First-principles data

compound, space group, functional, result
In4SeS3, P3m1, PET-OMat-S+D3(BJ) (machine-learned potential), unit cell volume (8 atoms) 216.9 Å³; volume per atom 27.12 Å³
In2Ga2N3Sb, R3m, r2SCAN, "unit cell volume (hexagonal axes, 24 atoms) 414.1 Å³"
Sn2PtS6, C2/m, rev-vdW-DF2, unit cell volume 387.7 Å³; number of atoms in the cell 18
YSc3In2N6, P3m1, SOGGA, unit cell volume 144.9 Å³; number of atoms in the cell 12; volume per atom 12.08 Å³